DFT results

MS0 run on Ba6Te2S3Se [#5] (remark: doubtful) finished: CBM effective mass = 0.44 mₑ
r²SCAN run on K2GaAlO4 [#10] finished: CBM effective mass = 0.38 mₑ
r²SCAN run on AcScGa2O6 [#148] finished: CBM effective mass = 0.41 mₑ
r2SCAN+rVV10 run on Rb2OsCl6 [#139] finished: CBM effective mass = 16.00 mₑ
mBJ run on CaBi2O6 [#162] finished: CBM effective mass = 0.56 mₑ
r²SCAN run on Ca2BN2Cl [R-3m] finished: CBM effective mass = 0.47 mₑ
r2SCAN+rVV10 run on Y2NBr3 [#12] finished: CBM effective mass = 1.40 mₑ
r2SCAN+rVV10+SOC run on Hf3Si4C7 [#160] finished: CBM effective mass = 0.63 mₑ
r2SCAN+U run on BaNi2In8O15 [Cmc21] finished: CBM effective mass = 0.25 mₑ
r2SCAN+rVV10 run on C2H12O4S [#14] finished: CBM effective mass = 3.90 mₑ
r²SCAN run on RbBeRhSe3 [#63] finished: CBM effective mass = 0.66 mₑ
HSE run on ZnP2 [Pna21], at 5 GPa finished: CBM effective mass = 0.45 mₑ
vdW-DF2 run on CsHTe [#11] finished: CBM effective mass = 0.35 mₑ
HSE run on BeZnSn2As4 [I-4] finished: CBM effective mass = 0.08 mₑ
r2SCAN+D3(BJ)-ATM run on BaSr2Bi2O6 [I4/mmm] finished: CBM effective mass = 0.58 mₑ
r²SCAN run on PrZnSbO [#129] finished: CBM effective mass = 0.19 mₑ
r²SCAN run on BaSr2CaS4 [#65], -2% biaxial strain in the (001) plane (remark: doubtful) finished: CBM effective mass = 0.43 mₑ
r²SCAN run on Ca2Mg4Se3S3 [#10], 1 + 1 superlattice (remark: doubtful) finished: CBM effective mass = 0.47 mₑ
GGA-PBEsol run on SnTaNbO6 [Cm] finished: CBM effective mass = 0.97 mₑ
HISS run on La2GeI2 [#166], two-dimensional structure, 1 layer finished: CBM effective mass = 0.27 mₑ
r²SCAN run on Ca2TiO4 [Fddd] finished: CBM effective mass = 0.72 mₑ
HLE17 run on Be3HgS4 [#215], on the lattice of Be3HgSe4 finished: CBM effective mass = 0.27 mₑ
TASK run on Sc2ZnSnO6 [#146] finished: CBM effective mass = 0.54 mₑ
r2SCAN+rVV10 run on Pr2H2Br3Cl [#156] finished: CBM effective mass = 2.50 mₑ